We ran PBE+D3(BJ) on Y₂Bi₂Se₃Te₃ (Cm, No. 8) and found that its cell volume V is 608.1 Å³, its number of formula units Z is 2 and its volume per atom is 30.41 Å³.
We ran DFT (r2SCAN) on CdAg₅ (P4/mmm, No. 123) and found that its cell volume V is 106.6 Å³, its number of formula units Z is 1 and its volume per atom is 17.77 Å³.
We ran DFT (r2SCAN) on K₂Cd(N₃)₄ (I4̄, No. 82) and found that its cell volume V (Z = 2) is 540.3 Å³.
We ran WC on Ge₅C (P3m1, No. 156) and found that its cell volume V (6 atoms) is 117.9 Å³.